DFT results

Calculations on electrons in CsPt2Se3 in R-3m with HSE06 with spin–orbit coupling yield a thermoelectric power at 600 K and a carrier density of 1e+18 cm⁻³ of -583 μV/K, a thermoelectric power at 600 K and a carrier density of 1e+19 cm⁻³ of -385 μV/K, a thermoelectric power at 600 K and a carrier density of 1e+20 cm⁻³ of -198 μV/K and a thermoelectric power at 600 K and a carrier density of 1e+21 cm⁻³ of -57 μV/K.

With r2SCAN with spin–orbit coupling, we obtain for mobile electrons in monoclinic Sr$_2$SiSe$_2$S$_2$ in #11 a thermoelectric power at 600 K and a carrier density of 1e+18 cm⁻³ of -575 μV/K, a thermoelectric power at 600 K and a carrier density of 1e+19 cm⁻³ of -378 μV/K, a thermoelectric power at 600 K and a carrier density of 1e+20 cm⁻³ of -194 μV/K and a thermoelectric power at 600 K and a carrier density of 1e+21 cm⁻³ of -71 μV/K.

With HSE06 with spin–orbit coupling, we obtain for p-type transport in triclinic Ba$_2$(C$_3$O$_3$N$_3$)(OCN) in #2 (remark: The holes are so heavy that they may hop rather than move in bands, which the calculation assumes) a thermoelectric power at 600 K and a carrier density of 1e+18 cm⁻³ of 779 μV/K, a thermoelectric power at 600 K and a carrier density of 1e+19 cm⁻³ of 581 μV/K, a thermoelectric power at 600 K and a carrier density of 1e+20 cm⁻³ of 382 μV/K and a thermoelectric power at 600 K and a carrier density of 1e+21 cm⁻³ of 182 μV/K.

With r2SCAN with spin–orbit coupling, we obtain for holes in In₂ThBr₆ in C2/c, No. 15 a thermoelectric power at 600 K and a carrier density of 1e+18 cm⁻³ of 738 μV/K, a thermoelectric power at 600 K and a carrier density of 1e+19 cm⁻³ of 539 μV/K, a thermoelectric power at 600 K and a carrier density of 1e+20 cm⁻³ of 340 μV/K and a thermoelectric power at 600 K and a carrier density of 1e+21 cm⁻³ of 139 μV/K.

Calculations on p-type transport in monoclinic SnGe(PO$_4$)$_2$ in #12 with r2SCAN with spin–orbit coupling yield a thermoelectric power at 600 K and a carrier density of 1e+18 cm⁻³ of 778 μV/K, a thermoelectric power at 600 K and a carrier density of 1e+19 cm⁻³ of 579 μV/K, a thermoelectric power at 600 K and a carrier density of 1e+20 cm⁻³ of 381 μV/K and a thermoelectric power at 600 K and a carrier density of 1e+21 cm⁻³ of 187 μV/K.

With HSE06 with spin–orbit coupling, we obtain for p-type transport in monoclinic Li$_2$SO$_4$ (remark: The holes are so heavy that they may hop rather than move in bands, which the calculation assumes) a thermoelectric power at 600 K and a carrier density of 1e+18 cm⁻³ of 880 μV/K, a thermoelectric power at 600 K and a carrier density of 1e+19 cm⁻³ of 681 μV/K, a thermoelectric power at 600 K and a carrier density of 1e+20 cm⁻³ of 483 μV/K and a thermoelectric power at 600 K and a carrier density of 1e+21 cm⁻³ of 285 μV/K.

With HSE06 with spin–orbit coupling, we obtain for p-type transport in rhombohedral Ba$_3$WO$_6$ in #148 (remark: The holes are so heavy that they may hop rather than move in bands, which the calculation assumes) a thermoelectric power at 600 K and a carrier density of 1e+18 cm⁻³ of 844 μV/K, a thermoelectric power at 600 K and a carrier density of 1e+19 cm⁻³ of 646 μV/K, a thermoelectric power at 600 K and a carrier density of 1e+20 cm⁻³ of 447 μV/K and a thermoelectric power at 600 K and a carrier density of 1e+21 cm⁻³ of 251 μV/K.

With HSE06 with spin–orbit coupling, we obtain for mobile electrons in trigonal MgCdSeS in #156 a thermoelectric power at 600 K and a carrier density of 1e+18 cm⁻³ of -370 μV/K, a thermoelectric power at 600 K and a carrier density of 1e+19 cm⁻³ of -184 μV/K and a thermoelectric power at 600 K and a carrier density of 1e+20 cm⁻³ of -57 μV/K.